r2SCAN+SOC predicts that electrons in Li₃TbBi₂ (space group P3̄m1) (remark: The undoped crystal's own electrons and holes change the coefficient by 10 μV/K or more up to 10²¹ per cm³ at 300 K, up to 10²¹ at 600 K and up to 10²¹ at 900 K, and the second set's often at heavier doping and lower temperature too. Those values hang on the overlap, and on giving electrons and holes the same relaxation time. r2SCAN can close a real gap. In the DFT code and without spin-orbit coupling, HSE06 gives these bands a gap of 0.02 eV) has a (S²σ/τ)_max at T = 300 K of 10 ×10¹⁰ W/(m K² s), a (S²σ/τ)_max at T = 600 K of 30 ×10¹⁰ W/(m K² s) and a (S²σ/τ)_max at T = 900 K of 47 ×10¹⁰ W/(m K² s).

rVV10 gives BaPbI (space group R-3m) a formation enthalpy of -1.28 eV per atom.

r2SCAN+rVV10 predicts that the HfSi₂(101) (C49 type)–NiAl(110) interface (remark: this method failed its lab check) has a work of separation of 2.71 J/m2, a W_ad (capped at 2γ_metal) of 2.71 J/m2 and a Young contact angle θ_Y of 69 °.

r2SCAN+rVV10 with HSE06 band edges predicts that F-43m ZnS(111)A on P63/m Si3N4(0001) has a band offset VBM(ZnS) − VBM(Si₃N₄) of -1.06 eV and a band offset CBM(ZnS) − CBM(Si₃N₄) of -3.45 eV.

r²SCAN predicts that CaPu₂B₁₀O₁₉ (space group C2) has a size of the spin moment per plutonium atom with spin-orbit interaction included of 4.17 μB and a total spin magnetic moment with spin-orbit coupling of 9.69 μB per formula unit.

r2SCAN+SOC gives SrHgTc2O8 (space group P-3m1) a valence-band spin splitting of 0.00 meV, a valence-band spin-splitting coefficient α of 0.00 eV Å, a CB spin splitting of 0.00 meV and a spin-splitting coefficient α for conduction electrons of 0.00 eV Å.

r2SCAN+rVV10 predicts that C6H14N4O8S2 (space group Cc) has a m_e* at 10° from c of 16 mₑ, a m_e* along b of 26 mₑ and an electron effective mass m* along a direction tilted 10° from the reciprocal axis a* of 28 mₑ.

r²SCAN gives In2Ga5 (space group C2/m) a plasma energy ħω_p of 7.32 eV, a v_F,rms of 11.0 ×10⁵ m/s, an interconnect figure of merit ρλ of 10.6 ×10⁻¹⁶ Ω m², a plasma frequency along the direction where it is lowest of 6.35 eV, a maximum Drude plasma frequency of 8.07 eV and a ρ_0λ along the best axis of 8.92 ×10⁻¹⁶ Ω m².